| Crystal | Symmetry | System | Method | Remark | Result |
|---|---|---|---|---|---|
| Mg2HgS3 | Fdd2 | S vacancy, site 16b at 0.01 0.08 0.88 | r2SCAN with HSE06 band edges | further charges may be stable | transition level ε(2+/0) measured from the VBM 1.35 eV; transition level ε(2+/0) measured down from the CBM 1.40 eV; transition level ε(0/2−) measured from the VBM 2.58 eV; transition level ε(0/2−) measured down from the CBM 0.17 eV |
| AcSF | P4/nmm | antisite S on the F sublattice (SF) | HSE06 | further charges may be stable | transition level ε(3+/+) measured from the VBM 0.25 eV; transition level ε(3+/+) measured down from the CBM 2.67 eV; transition level ε(+/−) measured from the VBM 1.26 eV; transition level ε(+/−) measured down from the CBM 1.66 eV |
| gamma-BiBO | - | Bi vacancy (VBi) | r2SCAN with HSE06 band edges | - | transition level ε(2−/3−) measured from the VBM 1.96 eV; transition level ε(2−/3−) measured down from the CBM 2.97 eV |
| Cu2CdGeSe2S2 | C2 | F-on-S substitution (FS) | r2SCAN with HSE06 band edges | - | transition level ε(+/−) measured from the VBM 0.84 eV; transition level ε(+/−) measured down from the CBM 0.36 eV |
| non-crystalline Si2N2O | - | Se-on-N substitution (SeN), site-to-site average | r2SCAN | the same calculation in HSE06 failed its lab check in oxides; a learned potential made the glass | transition level ε(2+/+) measured from the VBM -0.41 eV; transition level ε(+/0) measured from the VBM 2.31 eV; transition level ε(0/−) measured from the VBM 1.80 eV; transition level ε(+/−) measured from the VBM 2.05 eV |
| AgZnGaS3 | Cm | Zn vacancy (VZn) | r2SCAN with HSE06 band edges | further charges may be stable | transition level ε(−/2−) measured from the VBM 0.87 eV; transition level ε(−/2−) measured down from the CBM 1.06 eV |
| Na4CdU3N8 | R-3m | antisite Na on the Cd sublattice (NaCd) | r2SCAN with HSE06 band edges | - | transition level ε(0/−) measured from the VBM 0.04 eV; transition level ε(0/−) measured down from the CBM 2.23 eV |
| CaTi2O5 | Pbam | Ni-on-Ti substitution (NiTi), 4h position, fractional coordinates 0.12, 0.64, 0.5 | r2SCAN with HSE06 band edges | further charges may be stable | transition level ε(3+/2+) measured from the VBM 0.77 eV; transition level ε(3+/2+) measured down from the CBM 3.53 eV; transition level ε(2+/+) measured from the VBM 0.80 eV; transition level ε(2+/+) measured down from the CBM 3.49 eV; transition level ε(+/0) measured from the VBM 1.02 eV; transition level ε(+/0) measured down from the CBM 3.27 eV |